At the vdW-DF-C09 level, Cu3In2Sb [Amm2] shows a unit cell volume (12 atoms) of 220.0 Å³ and a volume per atom of 18.33 Å³.

According to MACE-MPA-0 (machine-learned potential), In2TeO [Ima2] (remark: doubtful: it relaxed to a cell whose proportions differ from the given one's by over 8%) has a conventional cell volume of 475.2 Å³ and a number of formula units Z of 4.

At the r2SCAN+rVV10 level, Cs2WS4 [Cmc21] shows a unit cell volume (Z = 4) of 934.4 Å³ and a volume per atom of 33.37 Å³.

According to r2SCAN0, mullite-type BiMn2O5 has a unit cell volume of 366.1 Å³ and a number of formula units Z of 4.

At the HSE06 level, Ca3SiO [Pm-3m] shows a volume of the conventional unit cell (5 atoms) of 104.4 Å³.

According to r2SCAN, Ni4Hg2Ga3 [I4/mmm] has a conventional cell volume (18 atoms) of 249.3 Å³.

At the HSE06 level, Au2ZnSiO4 [I-4] shows a cell volume (16 atoms) of 212.1 Å³.

At the MACE-MPA-0 (machine-learned potential) level, Mo2CoS4 [C2/m] shows a conventional cell volume of 214.2 Å³ and a number of formula units Z of 2.

According to r2SCAN, BiTaO4 [P2/c] has a cell volume (12 atoms) of 159.8 Å³ and a volume per atom of 13.32 Å³.

At the WC level, Ba2Cu6In [P-3m1] shows a cell volume V (Z = 1) of 177.8 Å³.

At the r2SCAN+rVV10 level, CrSeS [C2/m] shows a volume of the unit cell of 228.6 Å³ and a number of atoms in the cell of 12.

According to PBEsol, Lu8Si5C [I-4] has a volume of the conventional unit cell of 571.6 Å³ and a number of formula units Z of 2.